First-principles data

Within r²SCAN, Cs2O8IBr (space group I-4m2) (+0.5% biaxial strain in the (001) plane) is found to have a calculated lowest direct band-gap energy E_dir of 3.337 eV.

The (100) surface of YMoN3 (space group Ama2) (7.4 Å film) was studied in HSE, where its calculated lowest direct band-gap energy E_dir equals 3.096 eV.